First-principles data

1. Cu2CdGeSe2S2 (Fmm2), Li on Cd's site: r²SCAN with HSE06 band edges charge-state transition level (−1/0) referenced to the VBM 0.05 eV, charge-state transition level (−1/0) under the CBM 1.17 eV
2. GaP–Al0.3125Ga0.6875As0.5P0.5 heterointerface on GaP(001): HSE06 + spin-orbit coupling conduction-band edge of Al0.3125Ga0.6875As0.5P0.5 above that of GaP -0.173 eV, valence-band edge of GaP above that of Al0.3125Ga0.6875As0.5P0.5 -0.209 eV, calculated band gap Eg of GaP 2.218 eV, calculated band gap Eg of Al0.3125Ga0.6875As0.5P0.5 1.837 eV
3. (31-2)-oriented Y5SiTe4 surface (C2/m, #12): r2SCAN meta-GGA NH3 adsorption energy ΔE_ads in the molecular state from r2SCAN -1.04 eV
4. CoOs(NH3)6(SCN)6 (P-1, #2): r²SCAN+rVV10 net magnetization 0.00 μ_B/atom